| compound | symmetry | case | theory | electronic DOS in a window of about ±0.4 eV centered on the Fermi energy [states/eV per atom] |
|---|---|---|---|---|
| CaLa₂Bi₉ | P4/mmm | neutral H in an interstitial position, 24-atom simulation cell | r2SCAN+rVV10 | 0.506 |
| SnCSi6 | Pmm2 | - | r2SCAN+rVV10 | 0.100 |
| MoTi₅N₆ | P4/mmm | lattice fixed to that of ZrTi₅N₆ | PBEsol | 0.498 |
| Nb5Ge3 | P63/mcm | - | PBEsol | 0.738 |